Computed values

Task: estimate the DFT (r2SCAN) result for CH (P-3m1).
Answer: total spin moment 0.00 μB per formula unit

Q: What does DFT-PBE give for ZrTi2O3 (P-62m)?
A: The net magnetisation is 0.00 μB per formula unit.

Q: What does DFT-PBEsol give for Br3Cl3Cs2Cu2 (Cm) (remark: doubtful; another spin order may be lower)?
A: The magnetic moment is 1.91 μB/formula unit.

Task: estimate the PBE+U result for As2CoO10Sn2 (P21/c) (remark: another spin order may be lower).
Answer: total spin moment 3.0 μB/formula unit

Task: estimate the r2SCAN+rVV10 result for lanthanum chromium arsenide (LaCr2As3) (P63/mmc).
Answer: total magnetic moment per formula unit 0.00 μB

Q: What does r2SCAN+rVV10 give for CrIn intermetallic (Fd-3m)?
A: The magnetic moment is 0.00 μB per formula unit.

Task: estimate the DFT (r2SCAN) result for CdSi2Te (P2221).
Answer: net magnetic moment 0.00 μB per formula unit

Task: estimate the DFT (r2SCAN) result for BRe3Si2Zr3 (P-62m).
Answer: net magnetic moment 0.00 μB/formula unit

Q: What does rMS-RPBEl give for hafnium chromium carbide (HfCrC) (P3m1) (remark: another spin order may be lower)?
A: The total spin moment is 1.73 μB per formula unit.

Task: estimate the DFT (r2SCAN) result for La2Rh2Ga intermetallic (Cmce).
Answer: magnetic moment 0.00 μB per formula unit

Q: What does DFT (r2SCAN) give for LaNb7O19 (P321)?
A: The magnetic moment is 0.00 μB per formula unit.

Task: estimate the DFT (r2SCAN) result for lead bromide (PbBr2) (I41/amd).
Answer: total magnetic moment 0.00 μB/formula unit